Calculated properties

Within HSE06 hybrid DFT, Fe7Al2 (P-3m1) (+2.4% biaxial strain in the (0001) plane) is found to have a net moment of 2.2 μB/atom.
Within PET-MAD-S 1.6 (machine-learned potential), orthorhombic AlGa₄InP₆ (Pmm2) is found to have a volume of 21 Å³/atom.
Within CAM-B3LYP, tetragonal GeIn₄SSb₂ (I-42m) is found to have a volume of 31 Å³/atom.
Within HSE06 hybrid DFT, monoclinic Cl₆GeRb₂Sr (P2₁/c) is found to have a calculated band gap of 4.8 eV.
Within r²SCAN + spin-orbit coupling, triclinic C₂₄H₃₂Lu₂O₂₂ (P-1) is found to have a valence spin splitting of 0.00 meV, a valence spin splitting coefficient α of 0.00 eV Å, a conduction spin splitting of 0.00 meV and a conduction spin splitting coefficient α of 0.00 eV Å.
Within r²SCAN+rVV10, the 121Sb Mössbauer spectrum of K2Zn2SbAs (P-6m2) is found to have an isomer shift against InSb (Sb) of 1.58 mm/s, a quadrupole coupling (Sb) of 1.79 mm/s, a field gradient Vzz (Sb) of -4.07 ×10²¹ V/m² and a field gradient's asymmetry (Sb) of 0.00.
Within r²SCAN+rVV10, orthorhombic CuGdRaSe₃ (Cmcm) is found to have an electrons per atom (filled shells, Gd 5d) of 1.9, an electrons per atom (filled shells, Gd 4f) of 7.1, a band centre from the valence band top (filled shells, Gd 4f) of -4.89 eV, an electrons per atom (filled shells, Cu 3d) of 9.8, a band centre from the valence band top (filled shells, Cu 3d) of -1.73 eV and an electrons per atom (filled shells, Se 4p) of 5.0.
Within rev-vdW-DF2, A15 Cr₃Ga is found to have a spin moment of Cr of 0.00 μB.
Cu2Ga2SeTe3 (C2) was studied in PET-OMat-S (machine-learned potential), where its lowest optical phonon at the zone centre (negative if imaginary) equals 51.88 cm⁻¹.
monoclinic SbZnZr₂ (P2₁/m) was studied in r2SCAN meta-GGA, where its mean Bader charge (Zr) equals 1.29 e, its mean Bader charge (Zn) equals -1.09 e and its mean Bader charge (Sb) equals -1.50 e.
A (100) thin film of Ga₄LaTi₂ (about 14 Å thick (on the ordered crystal's own axes), with Zn for the outermost Ga) was studied in HSE06 hybrid DFT, where its calculated band gap equals 0.0 eV.
The (100) facet of orthorhombic ordered Mg₀.₂Hg₀.₈Se₀.₂Te₀.₈ (Imm2) (9.1 Å film) was studied in HSE06 hybrid DFT, where its surface electron affinity equals 4.0 eV.